1. YGa2AlN4 (I-4), on the lattice of ScGa2AlN4: DFT-PBEsol softest optical mode frequency at q = 0 (negative if unstable) 179.7 cm-1, orientationally averaged electronic relative permittivity εr,∞ 6.126, isotropically averaged refractive index n(λ → ∞) 2.475, signed birefringence (nε − nω) 0.034
2. Mg4NiRh (P4/mmm): DFT-r2SCAN DOS at EF 0.35 per eV per atom
3. CsSrTiF6 (Imma): r2SCAN+U energy above the convex hull 41 meV per atom, density 3.92 g/cc
4. W4Rh (I4/m), in the W4Ag lattice: PBEsol+DMFT calculated bandgap 0.00 eV
5. MgMnO3 (Pnma): r2SCAN+U me* 1.00 mₑ
6. GaAl4P5 (Imm2), Cr on Ga's site, in the growth that favours it most: r2SCAN with HSE06 band edges midgap formation energy 1.56 eV
7. SrPtSbO6 (P312): DFT-r2SCAN average frequency weighted by the Sr partial VDOS 121 cm-1, average frequency weighted by the Pt partial VDOS 192 cm-1, average frequency weighted by the Sb partial VDOS 203 cm-1, average frequency weighted by the O partial VDOS 435 cm-1
8. C12H24N3O12Sm (R3): r2SCAN+rVV10 shifted to the HSE06 gap (remark: 4f levels left out) direct absorption edge (α = 1 μm⁻¹) 6.71 eV, calculated absorption edge offset above Eg 0.09 eV, direct absorption edge (α = 10 μm⁻¹) 6.75 eV, α at 589 nm (direct transitions only) 0.00 per μm, theoretical maximum power conversion efficiency of a 0.5 μm thick solar cell from direct absorption 0.0 %
9. ZnHg3Se2Te2 (Cmm2): DFT (LDA) softest optical mode frequency at q = 0 (negative if unstable) 19.51 cm-1
10. germanium disulphide (GeS2) (P4_2/nmc), T = 600 K: r2SCAN+rVV10 median speed of the phonons responsible for heat conduction along the easiest heat-flow direction 3.6 km s⁻¹, median heat-carrier lifetime in the most thermally conductive direction 6.0 ps
11. Ag2BeGeS4 (I-4), Er on Ag's site, site 2c at 0 0.5 0.25, in the growth that favours it most: r2SCAN with HSE06 band edges (remark: further charges may be stable) formation energy E_f of the defect with charge +2 for a Fermi level at the top of the valence band -0.30 eV, formation energy E_f of the defect with charge +1 for a Fermi level at the top of the valence band 1.36 eV, formation energy E_f of the defect with charge 0 for a Fermi level at the top of the valence band 2.87 eV
12. cubic HoTl (100) deposited on B1 LiF (100): r2SCAN+rVV10 shortest interatomic distance across the interface 2.28 Å, potential step due to the interface dipole 2.25 eV
13. CrMnRu2 (Amm2): DFT-r2SCAN normalized volume derivative of the magnetic moment, (V/M)(dM/dV) 1.63, bulk modulus 181 GPa
14. Sc4Mg5Ag2 (P2/m): DFT-r2SCAN ε2^inter(3 eV) 7.4, ε2^inter(5 eV) 6.0
15. In0.0625Al0.1875Ga0.75As/Al0.6875Ga0.3125As0.875P0.125 heterojunction on a (001) GaAs substrate: HSE06+SOC conduction band offset Ec(Al0.6875Ga0.3125As0.875P0.125) − Ec(In0.0625Al0.1875Ga0.75As) 0.135 eV, valence band offset Ev(In0.0625Al0.1875Ga0.75As) − Ev(Al0.6875Ga0.3125As0.875P0.125) 0.358 eV, calculated band gap Eg of In0.0625Al0.1875Ga0.75As 1.456 eV, calculated band gap Eg of Al0.6875Ga0.3125As0.875P0.125 1.949 eV
16. NiCr (Pmma): SevenNet-l3i5 (machine-learned potential) volume per atom 11.0 Å³/atom
17. BaFe4B4 (P42/n): DFT-r2SCAN partial DOS of Ba 5d states at EF per eV and Ba atom 0.11, partial DOS of Fe 3d states at EF per eV and Fe atom 0.41, partial DOS of B 2p states at EF per eV and B atom 0.077
18. Cs4Sr4AsPBi2 (I4mm): DFT-HSE06 calculated bandgap 1.49 eV
19. Lu11Y5O24 (P1): r2SCAN+SOC valence-band spin splitting 8 meV, linear-in-k valence-band spin-splitting parameter 0.08 eV Å, spin-orbit-induced spin splitting in the conduction band 0.00 meV
20. Zr5RuCo4 (P4/mmm), (101) surface, 9.3 Å thick film: DFT-HSE06 magnetization M 0.41 Bohr magnetons per atom
21. C8H3B2Br4MnO3 (P-1): r2SCAN+rVV10 EFG Vzz (Mn) 5.79 ×10²¹ V/m², η of the EFG at Mn 0.52, Mn NQCC (absolute value) 46.2 MHz, highest Mn NQR frequency 13.2 MHz
22. Cs2Rb3ReO6 (C2/m): DFT-HSE06 calculated Eg^dir 3.60 eV, calculated SOC-corrected band gap 3.51 eV, calculated smallest direct gap including spin–orbit coupling (SOC) 3.55 eV
23. Sr2Ag2MnO2Se2 (I4/mmm): PET-OMat-S (machine-learned potential) stiffness matrix element C44 28.01 GPa, Poisson's ratio (Voigt–Reuss–Hill average) 0.276, longitudinal sound speed in the polycrystalline material 4.166 km s⁻¹, polycrystalline shear wave velocity 2.319 km s⁻¹, θD from the mean sound velocity 286.9 K
24. cubic ZnSe (110) on top of orthorhombic Sr3Sn2O7 (100), fit 2: r2SCAN+rVV10 with HSE06 band edges valence band offset Ev(ZnSe) − Ev(Sr3Sn2O7) 0.845 eV, conduction band offset Ec(ZnSe) − Ec(Sr3Sn2O7) -0.944 eV